| compound | symmetry | system | theory | remark | result |
|---|---|---|---|---|---|
| hexagonal HfIr$_6$Si$_4$ | P$\bar{6}$m2, hexagonal | - | r2SCAN | - | main component V$_{zz}$ of the EFG tensor at Hf -13.1 ×10²¹ V/m²; Hf quadrupolar asymmetry parameter η$_Q$ 0.00; magnitude of e²qQ/h at the Hf site 1065 MHz; highest nuclear quadrupole resonance frequency of hafnium 228 MHz |
| P6/mmm TaB2(0001) on F-43m CuBr(110) | - | - | r2SCAN+rVV10 | - | minimum distance across the interface d$_{min}$ 2.53 angstrom; interface dipole (ID) -0.0124 eV |
| LiNdGeO4 | Pbcn | at 300 K | r2SCAN | - | frequency at 50% cumulative lattice thermal conductivity for 100 nm grains 73 1/cm; frequency at 90% cumulative lattice thermal conductivity for 100 nm grains 209 1/cm |
| Ca2RuIn | Fm-3m | - | r2SCAN | - | formation enthalpy 0.03 eV atom⁻¹ |
| TaNb2Co8Al | R3m | no spin | LDA | - | calculated band gap 0.00 eV |
| amorphous Ga26Ge12Te62 | - | - | r2SCAN+rVV10 | a learned potential made the glass | specific heat capacity in the harmonic approximation at 500 K 0.232 J/g·K; specific heat capacity in the harmonic approximation at 600 K 0.233 J/g·K |
| AcAg2O4 | C2/c | - | r2SCAN | - | mean net atomic charge of Ag from Bader analysis 1.02 e; mean net atomic charge of Ac from Bader analysis 2.33 e; mean net atomic charge of O from Bader analysis -1.09 e |
| cubic double perovskite Ba$_2$NbO$_6$Y | - | - | r2SCAN | - | n-type DOS effective mass 5.3 mₑ; electron effective density of states (Nc) at 300 K 3.1e+20 per cm³; E$_{CB2}$ − E$_{CB1}$ 0.00 eV; hole effective mass m$_p$* 2.2 mₑ; hole DOS mass m$_{dh}$ 7.2 mₑ; effective density of states in the valence band at 300 K 4.8e+20 per cm³ |